SnGeSi2O8 (C2); SevenNet-0 (machine-learned potential); cell volume (24 atoms): 391.5 Å³
LaO14Ta2Y5 (C2/m); DFT (PBEsol); volume of the unit cell (Z = 2): 578.2 Å³; volume per atom: 13.14 Å³
GaLaPt (P2_13); r2SCAN meta-GGA; cell volume: 287.6 Å³; number of atoms in the cell: 12
BrH4Sb (P4/nmm); rev-vdW-DF2; cell volume (Z = 2): 181.9 Å³; volume per atom: 15.16 Å³
rock-salt NbC (Fm-3m); AM05; unit cell volume (8 atoms): 87.55 Å³
scandium tantalate (ScTaO4) (C2/c); r2SCAN meta-GGA; unit-cell volume (Z = 4): 264.0 Å³
CaB2Se4 (I4/m); MS2; conventional cell volume (14 atoms): 307.7 Å³
SmCrSe3 (Pnma); r2SCAN meta-GGA; unit cell volume: 431.8 Å³; number of formula units Z: 4
CaGe2Pt2U (Pmn2_1); r2SCAN meta-GGA; volume of the unit cell (Z = 2): 236.9 Å³
C2O6Sn (C222); DFT (PBEsol); unit cell volume: 216.8 Å³; number of atoms in the cell: 18
GaPd2Sb (Pmn2_1); r2SCAN meta-GGA; unit cell volume: 142.8 Å³; number of formula units Z: 2
Hf4Rh2Ti3Zr3 (R-3m); PET-OMAD-S (machine-learned potential); unit cell volume (hexagonal axes, 36 atoms): 683.8 Å³; volume per atom: 19.00 Å³
Ni3V2 (Cmcm); MEAM (force field); unit cell volume (Z = 4): 249.1 Å³
GeO4Ti (P2_1/c); DFT (PBEsol); conventional cell volume: 121.3 Å³; number of atoms in the cell: 12
AlGa2InO6 (Cm); SevenNet-0 (machine-learned potential); cell volume V: 229.4 Å³; number of atoms in the cell: 20
Al7N2P2As3 (Cm); GFN1-xTB (tight binding); unit-cell volume (28 atoms): 513.1 Å³